formula & functional & r2SCAN work of adhesion to Ag(001) [J/m2] & interface energy γ$_{int}$ with the (001) face of silver from r²SCAN [J/m2] & wetting ratio W$_{ad}$/2γ with Ag(001) (r²SCAN) \\
\hline
hexagonal zinc(II) sulfide & DFT-r2SCAN & 0.37 & 1.13 & 0.19 \\